Simulation summary

Crystal; Space group; Case; Method; Result
Sr2OTe; #129; -; G0W0+BSE; median energy of optical excitations 5.713 eV
HoMo6Se8; R-3; (10-11) surface, ending in half a plane of Ho over Se; r2SCAN meta-GGA; work function φ 4.8 eV
SnS2; Fd-3m; Lu on Sn's site; r2SCAN, against HSE06's band edges; "depth of the donor charge transition level from the CBM 1.32 eV; acceptor ionization energy 0.75 eV; depth ΔE of the deepest defect level from the closer of E_c and E_v 0.75 eV"
Ti3Pt4Zn2; #12; -; r2SCAN meta-GGA; "real part of the dielectric constant at a wavelength of 633 nm 0.65; Im(ε) at 633 nm 20"
MgZr3; #59; -; r2SCAN meta-GGA; "R(450 nm) 57 %; R(550 nm) 58 %; R(633 nm) 58 %; R(650 nm) 59 %"
TaNb2Mo3; #65; Hf_Mo (next to 4 Mo and 4 Nb), substitution level 1/12; r2SCAN+rVV10; energy of substitution 0.5 eV
ZrNi6Ga; #123; -; r2SCAN meta-GGA; "absolute value of eQV_zz/h at the gallium nucleus 2.08 MHz; position of the highest-frequency peak in the gallium NQR spectrum 1.04 MHz"
Ba4Ga2O7; P21/c; Mg on Ga's site, site 4e at 0.07 0.07 0.2; r2SCAN with HSE06 band edges; "(+/-) charge transition level above the VBM 1.35 eV; (+/-) charge transition level below the CBM 3.69 eV"